Simulation summary

r²SCAN predicts that K$_2$Si$_2$O$_5$ (Aea2) has a cell volume (Z = 4) of 590.8 Å³.

GGA-PBEsol predicts that InGa$_2$NAs$_2$ (P3m1) has a cell volume (6 atoms) of 122.2 Å³.